DFT results

r²SCAN+rVV10 predicts that SrIn₂As₂ [P6₃/mmc] has a computed band gap of 0.10 eV.
HSEsol predicts that K₂NaGeOF₅ [I4mm] ((110) plane strained biaxially by +2.25%) has a computed band gap of 5.20 eV.
DFT (PBEsol) predicts that ThSi2-type YSi₂ (+3% strain applied along the [100] axis) has a computed band gap of 0.00 eV. As measured, unstrained YSi2 (phase not stated) has a band gap of 0 eV (metallic, no gap).
HSE06 hybrid DFT gives RbCoCl₃ [P6₃/mmc] a computed band gap of 4.30 eV.